DFT results

With r2SCAN, we obtain for Ba₂Mg₂Zn₃ (C2/m) a unscreened plasma energy of free electrons of 3.46 eV, a least unscreened plasma energy over polarisations of 3.02 eV, a lowest plasmon of 9.47 eV, a plasmonic quality −ε1/ε2 at 633 nm of 0.47, a sunlight absorbed by an opaque piece of 34 % and a daylight through a 10 nm film of 25 %.